DFT results

formula, symmetry, functional, remark, result
LaPd2Ga, #166, HISS, -, lowest optical phonon frequency at Γ (imaginary shown as negative) 84.74 cm⁻¹
PbCdGeO5, #15, r²SCAN, -, electron mass 4° off the c-axis 0.26 m_0; electron effective mass perpendicular to that direction 0.24 m_0
Sr4ZrO6, #167, "an estimate of Ce³⁺'s light (r2SCAN+U ΔSCF and a learned potential's force constants, scaled to measurement)", -, estimated Ce³⁺ 5d–4f photoluminescence (PL) energy 1.89 eV
ZnIn2GeO6, #146, r²SCAN, without LO-TO splitting, highest optical phonon frequency at Γ 663 cm⁻¹
Pnma NiGe(101) on P63/mmc V2AlC(0001), -, r2SCAN+rVV10, -, ideal work of separation 4.48 J m-2; shortest distance across the interface 2.42 Å; junction contact potential 0.08 eV
EuZrSe3, #62, r²SCAN, -, nearest-neighbour Zr–Se distance 2.60 Å; nearest-neighbour Eu–Se distance 3.10 Å
ZrAl3(001)/Ti(10-11), -, r2SCAN+rVV10, -, ideal work of separation 4.33 J m-2; shortest distance across the interface 2.69 Å; junction contact potential 0.154 eV
RuRhPd, #129, r²SCAN, -, Re(ε) at 633 nm -32; imaginary dielectric function ε_2(633 nm) 29
Ti2Pd3Ag, #99, LAK, -, electronic density of states near the Fermi level (within about 0.2 eV) 0.410 states/eV per atom
SrCaCu2P2, P-3m1, HSE, doubtful, computed E_gap 0.40 eV
K2InSb, Pbcm, r2SCAN+rVV10, -, main component V_zz of the EFG tensor at In 2.39 ×10²¹ V/m²; asymmetry parameter η of the In EFG tensor 0.17; In quadrupolar coupling constant C_Q (absolute value) 44.7 MHz; highest pure quadrupole resonance frequency of indium 7.43 MHz; main component V_zz of the EFG tensor at Sb -19.5 ×10²¹ V/m²; asymmetry parameter η of the Sb EFG tensor 0.34
NaTaO3/Sr0.5Ca0.5Sn0.25Ti0.75O3 heterojunction on a (001) NaTaO3 substrate, -, a dielectric-dependent hybrid with spin–orbit coupling, -, barrier height for holes going from NaTaO3 to Sr0.5Ca0.5Sn0.25Ti0.75O3 -0.288 eV; computed bandgap of NaTaO3 4.481 eV; computed bandgap of Sr0.5Ca0.5Sn0.25Ti0.75O3 4.018 eV